| compound | space group | functional | remark | result |
|---|---|---|---|---|
| ordered In0.75Ga0.25Sb | Pmm2 | PBE | - | unit cell volume (8 atoms) 282.0 Å³; volume per atom 35.25 Å³ |
| BeMg5S3Se3 | P3m1 | r²SCAN | - | unit cell volume 274.8 Å³; number of atoms in the cell 12; volume per atom 22.90 Å³ |
| AlIrMgTi | F-43m | r²SCAN | - | unit cell volume 239.9 Å³; number of formula units Z 4 |
| Ni2RhSi6 | Immm | r²SCAN | - | unit cell volume (Z = 2) 244.4 Å³ |
| CsRbHfF6 | P3m1 | PBE | - | unit cell volume (Z = 1) 177.1 Å³ |
| CsCuO | Cmcm | r²SCAN+rVV10 | - | unit cell volume 297.1 Å³; number of formula units Z 4 |
| GeLi2PbS3Se | Cc | r²SCAN | - | unit cell volume 699.2 Å³; number of formula units Z 4 |
| Ga3InMg12Zn2 | P-6 | PBEsol | - | unit cell volume (18 atoms) 357.3 Å³ |
| GaBr2 (gallium dibromide) | C2/m | rVV10 | doubtful: it relaxed to a cell whose proportions differ from the given one's by over 8% | unit cell volume 385.4 Å³; number of atoms in the cell 12; volume per atom 32.11 Å³ |
| AgCdS4TlZn | I-4 | r²SCAN | - | unit cell volume 381.6 Å³; number of atoms in the cell 16 |
| GeSc4Se8Sn | R3m | r²SCAN | - | unit cell volume (hexagonal axes) 1122 Å³; number of formula units Z 3 |
| NNb2Zr | P4/nmm | r²SCAN | - | unit cell volume (8 atoms) 123.1 Å³ |
| Al31HfO48 | R3 | r²SCAN | - | unit cell volume (hexagonal axes, Z = 3) 2074 Å³ |
| B4Nb2Ti | Immm | PBE | - | unit cell volume (Z = 2) 143.4 Å³; volume per atom 10.24 Å³ |
| La4N5Zr | I4/m | r²SCAN+SOC | - | unit cell volume (Z = 2) 339.7 Å³; volume per atom 16.99 Å³ |
| tarapacaite (potassium chromate) | - | vdW-DF-cx | - | unit cell volume (28 atoms) 466.8 Å³; volume per atom 16.67 Å³ |
| C13H17NO3S3 | P-1 | r²SCAN+rVV10 | - | unit cell volume (Z = 2) 700.0 Å³; volume per atom 9.460 Å³ |
| Cl24Ge4PdRb6 | C2/m | r²SCAN+rVV10 | - | unit cell volume (70 atoms) 2003 Å³; volume per atom 28.61 Å³ |
| beta′-RuTa | - | r²SCAN | - | unit cell volume 31.40 Å³; number of formula units Z 1 |
| C10H16N2O3Te4 | C2/c | r²SCAN+D3(BJ) | - | unit cell volume (Z = 4) 1808 Å³ |
| FeNiO3 | R3 | r²SCAN | - | unit cell volume (hexagonal axes, 30 atoms) 284.1 Å³ |
| GeTa8Te2 | I4/mmm | PBE | - | unit cell volume 446.6 Å³; number of atoms in the cell 22 |
| Cu3IrMg4 | P4/mmm | LDA | - | unit cell volume 113.8 Å³; number of formula units Z 1 |
| RuAl2 | Pnma | PBEsol | - | unit cell volume (Z = 4) 165.8 Å³ |